First-principles data

crystal	symmetry	method	result
AlAg	P-3m1, no. 164	PBEsol	unit cell volume (4 atoms) 65.41 Å³
AlSc$_{3}$N$_{4}$	Imm2, no. 44	PET-OMAD-S (machine-learned potential)	unit cell volume 197.6 Å³; number of formula units Z 2; volume per atom 12.35 Å³
ordered Sn$_{0.25}$Ge$_{0.75}$S$_{0.25}$Te$_{0.5}$Se$_{0.25}$	P1, no. 1	r2SCAN	cell volume (8 atoms) 213.3 Å³; volume per atom 26.67 Å³
Ce3Al	P63/mmc	BLYP	cell volume V (Z = 2) 226.4 Å³
AgBaO$_{2}$	P4/mmm, no. 123	r2SCAN-L	unit cell volume (4 atoms) 67.36 Å³; volume per atom 16.84 Å³
K3NaCr2O8	P-3m1	PBE	unit cell volume (14 atoms) 233.9 Å³; volume per atom 16.71 Å³
Mg3Y2Lu	P4/mmm	MACE-MPA-0 (machine-learned potential)	conventional cell volume (Z = 1) 162.2 Å³; volume per atom 27.04 Å³
CuSi$_{2}$N$_{3}$	Cmc2$_{1}$, no. 36	r2SCAN	cell volume 252.4 Å³; number of atoms in the cell 24
ordered ZnTe$_{0.25}$Se$_{0.75}$	R3m, no. 160	r2SCAN+rVV10	unit-cell volume (hexagonal axes, 24 atoms) 571.4 Å³
Pd$_{3}$LaSi$_{2}$	P6/mmm, no. 191	r2SCAN	unit cell volume (Z = 1) 106.5 Å³
In$_{3}$Sc$_{4}$GdO$_{12}$	P3m1, no. 156	MACE-MPA-0 (machine-learned potential)	unit-cell volume 245.2 Å³; number of atoms in the cell 20
ordered In$_{0.5}$Ga$_{1.5}$Al$_{2}$NAs$_{3}$	Cm, no. 8	GFN1-xTB (tight binding)	unit cell volume (32 atoms) 667.3 Å³; volume per atom 20.85 Å³
Al$_{3}$Cu$_{4}$Ir$_{3}$	P2/m, no. 10	r2SCAN	conventional cell volume 136.6 Å³; number of atoms in the cell 10
Al$_{2}$SiO$_{5}$	Cmcm, no. 63	r2SCAN	cell volume V (32 atoms) 294.4 Å³
Al$_{2}$AuTi$_{3}$	P4/mmm, no. 123	EAM (force field)	conventional cell volume (Z = 1) 106.2 Å³; volume per atom 17.70 Å³
CdSn$_{2}$TeS$_{2}$	Cmcm, no. 63	LDA	cell volume V 593.7 Å³; number of formula units Z 4